Computed values

When a thin (110)-oriented layer of Ti3WRu2 (~9 Å thick, outermost Ru replaced by Co) is calculated with DFT (r2SCAN) (remark: doubtful), the density of electronic states g(E) within roughly 0.2 eV on either side of the Fermi level is 0.810 states/eV per atom, the spin polarization near the Fermi level is -8.23 % and the highest spin moment of any atom is 1.361 μB. When Sc4Pb2N (I4/mmm) is calculated with DFT (r2SCAN), the magnetisation μ0M is 0.047 T and the spin polarization at the Fermi level is 22 %. When p-type transport in Ba3Sr4O7 (Immm) is calculated with HSE06 + SOC, the (S²σ/τ)_max at T = 300 K is 21 ×10¹⁰ W/(m K² s), the (S²σ/τ)_max at T = 600 K is 51 ×10¹⁰ W/(m K² s) and the (S²σ/τ)_max at T = 900 K is 68 ×10¹⁰ W/(m K² s). When the (11-20) surface of NaLi4NBr2 (R-3m) (9.5 Å film) is calculated with DFT (PBEsol), the surface energy γ is 0.34 J m-2. When MgGa2 (P6/mmm) is calculated with PET-OMat-S (machine-learned potential), the compression modulus is 47 GPa. We ran r²SCAN with HSE06 band edges on a CaCd gate on a-HfO2 (remark: a learned potential made the glass; doubtful) and found that its hole barrier height is 4.60 eV. We ran HSE06 + SOC on ThNiSn (F-43m) and found that its Seebeck coefficient S (undoped, DOS scattering, 300 K) is 254 μV/K, its Seebeck coefficient S (undoped, DOS scattering, 600 K) is 132 μV/K and its Seebeck coefficient S (undoped, DOS scattering, 900 K) is 70 μV/K. We ran hybrid DFT (HSE06) on MgAg2SiTe4 (I-42m) (remark: without LO-TO splitting) and found that its highest optical phonon frequency at Γ is 363 cm⁻¹. We ran hybrid DFT (HSE06) on beta-CrPO4 (Cmcm) and found that its maximum absolute site-projected moment within Cr spheres is 2.44 μB. Measurements on it find an ordered moment of 2.5 μB (β, CrVO4 type, for Cr, neutron diffraction). When CaPdZn3 (Cmcm) is calculated with DFT (r2SCAN), the interband ε2 at 0.5 eV is 118, the interband ε2 at 0.75 eV is 66, the interband ε2 at 1 eV is 48, the interband ε2 at 1.25 eV is 27, the interband ε2 at 1.5 eV is 18 and the interband ε2 at 2 eV is 13. We ran PBEsol with the coupling to phonons on Nb6GaC4 (Cmcm) and found that its electronic heat capacity coefficient γel is 14.55 mJ/(mol K²). When RbIrO4 (C2/c) is calculated with DFT (r2SCAN), the Rb 4p electron count per atom (filled states) is 6.0, the band center ε_4p − E_VBM of occupied Rb states is -9.46 eV, the Ir 5d electron count per atom (filled states) is 5.9, the band center ε_5d − E_VBM of occupied Ir states is -5.73 eV, the O 2p electron count per atom (filled states) is 4.7 and the band center ε_2p − E_VBM of occupied O states is -3.30 eV. We ran r²SCAN+rVV10 on Sr3AsN (Imma) and found that its mean atomic volume is 26.0 Å³/atom. When Cu3Au-type ZrPt3 (biaxial ε∥ = -0.75%, (001) plane) is calculated with DFT (r2SCAN), the lowest zone-centre optic mode frequency (negative when imaginary) is 110.2 cm⁻¹. We ran DFT (r2SCAN) on Ba2MgIrO6 (Fm-3m) and found that its magnitude of the Ir spin magnetic moment with spin-orbit coupling is 1.03 μB and its magnitude of the O spin magnetic moment with spin-orbit coupling is 0.17 μB. When Ca2InSbP (P21/m) is calculated with r²SCAN+rVV10, the (ρλ)_max (worst transport axis) is 694 ×10⁻¹⁶ Ω m².